HSE06 + SOC run on silver hexafluorotitanate (P42/mnm), positive charge carriers (holes) (remark: The holes are so heavy that they may hop rather than move in bands, which the calculation assumes) finished: Seebeck coefficient at 300 K (doping 1e+18 per cm³) = 801 μV/K, Seebeck coefficient at 300 K (doping 1e+19 per cm³) = 603 μV/K, Seebeck coefficient at 300 K (doping 1e+20 per cm³) = 404 μV/K, Seebeck coefficient at 300 K (doping 1e+21 per cm³) = 208 μV/K
r²SCAN run on Ni14TiW (P4/mmm) finished: cohesive energy with spin-orbit coupling = 4.86 eV/atom
r²SCAN run on Fe2NS3 (Cc) finished: volume = 11.9 Å³ per atom
PBEsol run on BaCd5 (P6/mmm) finished: lowest optical phonon at the zone centre (negative if imaginary) = 43.94 cm⁻¹, resistivity from phonons at 300 K (in the basal plane) = 27.46 μΩ cm, resistivity from phonons at 300 K (along c) = 17.13 μΩ cm, electron-phonon coupling constant λ = 0.517, electrons' mean free path at 300 K = 7.372 nm
r²SCAN run on Ta2AuZn (P4mm) finished: colour CIELAB (L*) = 80, colour CIELAB (a*) = 2, colour CIELAB (b*) = 5, colour CIELAB (C*) = 5
r²SCAN run on CoHfRhZr (F-43m) finished: elastic constant (C11) = 244 GPa, elastic constant (C12) = 118 GPa, elastic constant (C44) = 61.8 GPa
r2SCAN+rVV10 with HSE06 band edges run on Zn4Te3Se (P-43m), Eu on Zn's site, in the growth that favours it most finished: formation energy with Fermi level at valence band top (charge +2) = 2.37 eV, formation energy with Fermi level at valence band top (charge +1) = 1.65 eV, formation energy with Fermi level at valence band top (charge 0) = 1.86 eV, formation energy with Fermi level at valence band top (charge -1) = 4.70 eV
r²SCAN run on SSc2Se (P63/mmc) finished: density = 4.41 g/cm³, energy above competing phases = -33 meV/atom, cohesive energy = 5.40 eV/atom, states at Fermi level = 0.35 per eV per atom
r²SCAN run on CMo2SiY (Cmcm) finished: electrons per atom (filled shells, Y 4d) = 1.9, electrons per atom (filled shells, Mo 4d) = 5.2, band centre from the Fermi level (filled shells, Mo 4d) = -2.80 eV, electrons per atom (filled shells, Si 3p) = 2.9, band centre from the Fermi level (filled shells, Si 3p) = -3.50 eV, electrons per atom (filled shells, C 2p) = 3.2
r²SCAN run on Cd2O14P4Si (C2/c) finished: mean Bader basin volume (Cd) = 14.2 Å³, mean Bader basin volume (Si) = 2.7 Å³, mean Bader basin volume (P) = 2.8 Å³, mean Bader basin volume (O) = 16.3 Å³
PBEsol run on BRh6Sc2 (Fm-3m), (111)-oriented surface, thickness t = 4.6 Å finished: calculated band gap = 0.00 eV
r²SCAN run on In12La3Y (P4/mmm) finished: calculated band gap = 0.00 eV
r2SCAN+rVV10 run on Cs3PrTb2S6 (C2/m) finished: mean Bader charge (Cs) = 0.79 e, mean Bader charge (Pr) = 1.97 e, mean Bader charge (Tb) = 1.97 e, mean Bader charge (S) = -1.38 e
r2SCAN+rVV10 run on C28H18N6O10Zn2 (P-1) finished: elastic constant (C11) = 32.9 GPa, elastic constant (C12) = 23.4 GPa, elastic constant (C13) = 9.4 GPa, elastic constant (C22) = 109 GPa, elastic constant (C23) = 19.6 GPa, elastic constant (C33) = 42.2 GPa
r²SCAN run on Ru2ZnSn (Fm-3m) finished: wavelength (dip in reflectance) = 690 nm, reflectance (dip in reflectance) = 27 %
DD-r2SCANH run on dichlorodifluoromethane (Fdd2), at a pressure of 6 GPa finished: calculated band gap = 9.44 eV